Simulation summary

Formula, Symmetry, Case, Theory, Remark, Result
Ga2AlBN4, P-42m, applied [100]–[001] shear of +2.25%, mBJ, -, calculated smallest valence-to-conduction band gap at the same k-point 3.887 eV
Ca5Bi2O2, P4/mmm, +1.2% biaxial strain in the (001) plane, PBEsol+D3, -, calculated smallest valence-to-conduction band gap at the same k-point 0.733 eV
CdB2SiO6, R-3, -, r²SCAN+rVV10, -, calculated smallest valence-to-conduction band gap at the same k-point 5.294 eV
Nb-Rh-Ga-Bi compound Nb2Rh2GaBi, I-42d, -, HSE06, -, calculated smallest valence-to-conduction band gap at the same k-point 1.062 eV; orientationally averaged effective hole mass (harmonic average) 0.528 m_e; G_VRH 68.52 GPa; Hill-averaged Young's modulus 181.2 GPa; c11 251.6 GPa; c12 131.9 GPa
Ca3Sb2S4Te2, R-3m, -, B1WC, -, calculated smallest valence-to-conduction band gap at the same k-point 1.679 eV
MgZn5Se6, R32, -, PBEsol, -, calculated smallest valence-to-conduction band gap at the same k-point 0.516 eV
cubic Sr2Si, -, -, PBEsol, -, calculated smallest valence-to-conduction band gap at the same k-point 0.239 eV
Ba2MgSe2Cl2, I4/mmm, on the lattice of Ba2MgS2Cl2, DD-RSH-CAM, -, calculated smallest valence-to-conduction band gap at the same k-point 4.165 eV
Mg6SSe2Te3, Pm, -, LDA, -, calculated smallest valence-to-conduction band gap at the same k-point 1.726 eV
Mg4Cd2Te3S3, P1, -, HSE06, -, calculated smallest valence-to-conduction band gap at the same k-point 2.503 eV
Mg2Zn4S5Te, P3, -, r2SCAN, -, calculated smallest valence-to-conduction band gap at the same k-point 2.868 eV
In4BiSb3, P-43m, +2.4% uniaxial strain along [001], CAM-B3LYP, doubtful: the cell may not be fully relaxed, calculated smallest valence-to-conduction band gap at the same k-point 1.577 eV; uniaxial stress σ (positive in tension) 1.174 GPa